First-principles data

[r²SCAN and r²SCAN+rVV10] InAsS3 in Cmc21 (remark: signs depend on the cell's orientation): ions' part of the Pockels coefficient (r51) = -25.8 pm/V, ions' part of the Pockels coefficient (r33) = 5.51 pm/V, ions' part of the Pockels coefficient (r13) = -1.99 pm/V, ions' part of the Pockels coefficient (r23) = 1.16 pm/V, ions' part of the Pockels coefficient (r42) = 0.81 pm/V
[r²SCAN] Nd3GaO6 in #36 (remark: signs depend on the cell's orientation): ions' part of the Pockels coefficient (r33) = 1.41 pm/V, ions' part of the Pockels coefficient (r51) = -0.94 pm/V, ions' part of the Pockels coefficient (r23) = -1.01 pm/V, ions' part of the Pockels coefficient (r13) = -0.83 pm/V, ions' part of the Pockels coefficient (r42) = -0.61 pm/V
[r²SCAN and r²SCAN+rVV10] CdAlSbSe in R3m (remark: signs depend on the cell's orientation): ions' part of the Pockels coefficient (r51) = -0.30 pm/V, ions' part of the Pockels coefficient (r22) = 0.03 pm/V, ions' part of the Pockels coefficient (r13) = -0.13 pm/V, ions' part of the Pockels coefficient (r33) = -0.79 pm/V
[r²SCAN] NaB(OH)4 in #19 (remark: signs depend on the cell's orientation): ions' part of the Pockels coefficient (r52) = 0.58 pm/V, ions' part of the Pockels coefficient (r41) = 0.37 pm/V, ions' part of the Pockels coefficient (r63) = 0.29 pm/V
[r²SCAN] tetragonal AgGaS2 (remark: signs depend on the cell's orientation): ions' part of the Pockels coefficient (r41) = -1.36 pm/V, ions' part of the Pockels coefficient (r63) = -1.37 pm/V
[r²SCAN] MgZn2O3 in #9 (remark: signs depend on the cell's orientation): ions' part of the Pockels coefficient (r33) = -0.47 pm/V, ions' part of the Pockels coefficient (r11) = 0.50 pm/V, ions' part of the Pockels coefficient (r62) = -0.44 pm/V, ions' part of the Pockels coefficient (r21) = -0.44 pm/V, ions' part of the Pockels coefficient (r13) = 0.36 pm/V, ions' part of the Pockels coefficient (r51) = 0.29 pm/V
[r²SCAN] ZnCN2 in #122 (remark: signs depend on the cell's orientation): ions' part of the Pockels coefficient (r63) = 1.00 pm/V, ions' part of the Pockels coefficient (r41) = -0.70 pm/V
[r²SCAN and r²SCAN+rVV10] ordered W0.25Mo0.75Se0.5S1.5 in #156 (remark: signs depend on the cell's orientation): ions' part of the Pockels coefficient (r33) = -0.01 pm/V, ions' part of the Pockels coefficient (r22) = -0.01 pm/V, ions' part of the Pockels coefficient (r51) = 0.00 pm/V, ions' part of the Pockels coefficient (r13) = 0.00 pm/V
[r²SCAN] stillwellite-type PrGeBO5 in P31 (remark: signs depend on the cell's orientation): ions' part of the Pockels coefficient (r22) = -0.20 pm/V, ions' part of the Pockels coefficient (r51) = -0.17 pm/V, ions' part of the Pockels coefficient (r33) = 0.00 pm/V, ions' part of the Pockels coefficient (r11) = 0.08 pm/V, ions' part of the Pockels coefficient (r41) = -0.25 pm/V, ions' part of the Pockels coefficient (r13) = 0.06 pm/V
[r²SCAN] LaMg2VN4 in #31 (remark: signs depend on the cell's orientation): ions' part of the Pockels coefficient (r33) = 3.39 pm/V, ions' part of the Pockels coefficient (r51) = -0.65 pm/V, ions' part of the Pockels coefficient (r13) = 0.02 pm/V, ions' part of the Pockels coefficient (r42) = -0.18 pm/V, ions' part of the Pockels coefficient (r23) = -0.04 pm/V
[r²SCAN and r²SCAN+rVV10] CdTe in P6422 (remark: signs depend on the cell's orientation): ions' part of the Pockels coefficient (r41) = 1.46 pm/V
[r²SCAN and r²SCAN+rVV10] ordered Mg0.5Zn0.5Te in #31 (remark: signs depend on the cell's orientation): ions' part of the Pockels coefficient (r33) = -0.15 pm/V, ions' part of the Pockels coefficient (r13) = -0.18 pm/V, ions' part of the Pockels coefficient (r51) = -0.12 pm/V, ions' part of the Pockels coefficient (r23) = -0.10 pm/V, ions' part of the Pockels coefficient (r42) = -0.07 pm/V